{"compound": "monoclinic Sr(SCN)2 (strontium thiocyanate)", "space_group": "C2/c", "system": "neutral vacancy on the N sublattice, N-rich", "method": "r²SCAN", "unrelaxed formation energy [eV]": 3.94, "change of net moment [μB]": 1}
{"compound": "monoclinic PuSrTl2S4", "space_group": "P2/m", "method": "r²SCAN+rVV10", "nearest neighbours (Pu–S) [Å]": 2.66, "nearest neighbours (Sr–S) [Å]": 2.94, "nearest neighbours (Tl–S) [Å]": 3.13}
{"compound": "orthorhombic AlCu2S3", "space_group": "Imm2", "method": "r²SCAN", "bulk modulus [GPa]": 86}
{"compound": "monoclinic Ga3RhLa2", "space_group": "Cm", "method": "r²SCAN", "remark": "metallic, and in good metals electrons carry most of the heat", "bulk over shear modulus": 3.08, "longitudinal sound speed [km/s]": 3.77, "transverse sound speed [km/s]": 1.79, "mean sound speed [km/s]": 2.02, "Debye temperature [K]": 213, "minimum lattice thermal conductivity [W/(m K)]": 0.51}
{"compound": "Ta(100) on top of LaSe(100), coincidence cell 2", "method": "r²SCAN+rVV10", "work of separation [J/m²]": 1.70, "shortest distance across [Å]": 2.68, "contact potential [eV]": 1.87}
{"compound": "CuHgSCl", "space_group": "Pmma", "system": "(010) surface, ending in CuCl over HgS, from the bulk band edges", "method": "HSE06", "surface ionization energy [eV]": 6.54}
{"compound": "triclinic NBrCl", "space_group": "P-1", "method": "GW (G0W0@HSE06)", "theoretical smallest direct gap [eV]": 5.113}
{"compound": "tetragonal PbCa3S4", "space_group": "P4/mmm", "system": "at 4 GPa", "method": "DD-RSH-CAM", "theoretical band gap [eV]": 1.66}
{"compound": "La5RuZn2", "space_group": "Pbam", "method": "r²SCAN", "electrons per atom (filled shells, La 5d)": 2.4, "band centre from the Fermi level (filled shells, La 5d) [eV]": -1.36, "electrons per atom (filled shells, La 4f)": 0.2, "band centre from the Fermi level (filled shells, La 4f) [eV]": -1.25, "electrons per atom (filled shells, Ru 4d)": 7.3, "band centre from the Fermi level (filled shells, Ru 4d) [eV]": -2.18}
{"compound": "Cr4As3P", "space_group": "Pmm2", "method": "r²SCAN", "energy of formation [eV/atom]": -0.44}
{"compound": "tetragonal Si5GeSn4", "space_group": "I-4m2", "system": "B on the Si site (site 3 of 3), 1 in 15", "method": "PBEsol", "theoretical gap between filled and empty levels [eV]": 0.000}
{"compound": "(100)-oriented tetragonal Zn2IrMg surface", "space_group": "I4/mmm", "system": "3.8 Å film", "method": "HISS+SOC", "theoretical band gap [eV]": 0.00}
{"compound": "Sc3SeS", "space_group": "P2/m", "method": "LDA", "density of states within about 0.2 eV of the Fermi level [states/eV per atom]": 0.882}
{"compound": "tetragonal Eu2Cs3Cl7", "space_group": "I4/mmm", "method": "r²SCAN+rVV10", "field gradient Vzz (Eu) [×10²¹ V/m²]": -1.82, "field gradient's asymmetry (Eu)": 0.00, "quadrupole coupling size (Eu) [MHz]": 39.8, "highest NQR line (Eu) [MHz]": 11.9}
{"compound": "C7H7Cl2CuNO", "space_group": "P-1", "method": "r²SCAN+rVV10", "mean electron mass [m_e]": 30.00}
{"compound": "trigonal SnCa2I3", "space_group": "P-3m1", "method": "r²SCAN+rVV10", "theoretical band gap [eV]": 0.97}
{"compound": "CdGeAsP", "space_group": "I212121", "system": "Al on Ge's site, in the growth that favours it most", "method": "r²SCAN with HSE06 band edges", "formation energy with Fermi level in mid gap [eV]": 0.33}
{"compound": "orthorhombic Ni3La4Ge", "space_group": "Pmm2", "method": "r²SCAN", "resistivity times mean free path along worst axis [×10⁻¹⁶ Ω m²]": 40.3}
{"compound": "PbFCl-type gadolinium oxide chloride", "method": "r²SCAN", "elastic constant (C11) [GPa]": 164, "elastic constant (C12) [GPa]": 55.7, "elastic constant (C13) [GPa]": 61.0, "elastic constant (C33) [GPa]": 83.5, "elastic constant (C44) [GPa]": 34.4, "elastic constant (C66) [GPa]": 66.9}
{"compound": "trigonal MnNaCs2I6", "space_group": "P-3m1", "method": "HSE06", "sizes of the largest moments within atomic spheres (Mn) [μB]": 4.42}
{"compound": "trigonal SnCa2I6", "space_group": "P-31m", "method": "r²SCAN+rVV10", "theoretical least direct gap [eV]": 3.07, "theoretical band gap with spin-orbit coupling [eV]": 2.87}
{"compound": "tetragonal Sn2La9Ca", "space_group": "P4/mmm", "method": "r²SCAN", "energy of formation [eV/atom]": -0.32}
{"compound": "LiHo3Ge2O8F2", "space_group": "C2/c", "system": "at 300 K", "method": "r²SCAN", "median free path (heat carriers) [nm]": 38, "median speed (heat carriers) [km/s]": 2.8, "median lifetime (heat carriers) [ps]": 12}
{"compound": "orthorhombic BiAgK2", "space_group": "Cmcm", "method": "r²SCAN+rVV10", "theoretical least direct gap [eV]": 1.44, "theoretical band gap with spin-orbit coupling [eV]": 1.02}
{"compound": "Sn2Te3", "space_group": "R-3m", "system": "(0001) surface", "method": "r²SCAN", "work function [eV]": 4.93}
{"compound": "orthorhombic In2AgSbTe2", "space_group": "Cmc21", "method": "HSE06 + spin-orbit coupling", "undoped conductivity over relaxation time (a, 300 K) [×10¹⁸ per Ω m s]": 0.00062, "undoped conductivity over relaxation time (a, 600 K) [×10¹⁸ per Ω m s]": 0.054, "undoped conductivity over relaxation time (a, 900 K) [×10¹⁸ per Ω m s]": 0.29, "undoped conductivity over relaxation time (b, 300 K) [×10¹⁸ per Ω m s]": 0.0011, "undoped conductivity over relaxation time (b, 600 K) [×10¹⁸ per Ω m s]": 0.097, "undoped conductivity over relaxation time (b, 900 K) [×10¹⁸ per Ω m s]": 0.52}
{"compound": "MgSc2N", "space_group": "R-3m", "method": "HSE12s", "lowest optical phonon at the zone centre (negative if imaginary) [cm⁻¹]": 121.6}
{"compound": "orthorhombic KAgCO3 (silver potassium carbonate)", "space_group": "Ibca", "system": "at 300 K", "method": "r²SCAN", "cubic forces at classical thermal displacements percent of harmonic": 14}
{"compound": "tetragonal IrCo2Fe", "space_group": "P4/mmm", "method": "r²SCAN", "mean interband ε2 from 800 to 2500 nm": 32}
{"compound": "trigonal Mg2SeBr2", "space_group": "P-3m1", "method": "r²SCAN+rVV10", "energy of formation [eV/atom]": -1.61}
{"compound": "orthorhombic Zn5Y6Ge", "space_group": "Cmmm", "method": "r²SCAN", "resistivity times mean free path along worst axis [×10⁻¹⁶ Ω m²]": 30.6}
{"compound": "AlCrMnO4 spinel", "space_group": "Imma", "system": "neutral Cr-on-Al antisite, 28-atom cell", "method": "PBEsol", "theoretical widest gap near the Fermi level [eV]": 1.225, "theoretical gap between filled and empty levels [eV]": 1.225}